{"compound": "Hf-V-Mo-Ga compound Hf4VMo3Ga4", "space_group": "I-42m", "method": "PBEsol", "conventional cell volume (Z = 2) [Å³]": 403.8, "volume per atom [Å³]": 16.82}
{"compound": "Fe5Co4Al", "space_group": "Amm2", "method": "r2SCAN", "unit cell volume [Å³]": 228.0, "number of formula units Z": 2, "volume per atom [Å³]": 11.40}
{"compound": "Ba2ZrSnO6 (barium zirconium tin oxide)", "space_group": "Fm-3m", "method": "WC", "volume of the unit cell (Z = 4) [Å³]": 579.9, "volume per atom [Å³]": 14.50}
{"compound": "monoclinic LaTaO4", "method": "PBE", "volume of the conventional unit cell (24 atoms) [Å³]": 334.9}
{"compound": "Be1 Ge1 N2", "space_group": "P-4m2", "method": "r2SCAN", "volume of the conventional unit cell [Å³]": 36.80, "number of atoms in the cell": 4, "volume per atom [Å³]": 9.200}
{"compound": "CrRuSb4 (chromium ruthenium antimonide)", "space_group": "P2/m", "method": "r2SCAN+rVV10", "cell volume (6 atoms) [Å³]": 132.4, "volume per atom [Å³]": 22.07}
{"compound": "B1 In1 N1 Nb1 O3", "space_group": "P3", "method": "r2SCAN", "cell volume V [Å³]": 462.3, "number of atoms in the cell": 28}
{"compound": "Be3In2O4", "space_group": "I-4m2", "method": "r2SCAN", "unit-cell volume (Z = 2) [Å³]": 202.5}
{"compound": "A-La2O3", "method": "r2SCAN", "conventional cell volume (Z = 1) [Å³]": 82.17}
{"compound": "alpha-Sr2CrO4", "method": "r2SCAN", "unit cell volume [Å³]": 179.9, "number of formula units Z": 2}
{"compound": "Mg1 Ni1 Pd1 Si2 Sr1", "space_group": "Cm", "method": "PBEsol", "volume of the unit cell (12 atoms) [Å³]": 217.8}
{"compound": "CsCl-type HfRh", "method": "r2SCAN", "unit-cell volume [Å³]": 34.34, "number of atoms in the cell": 2}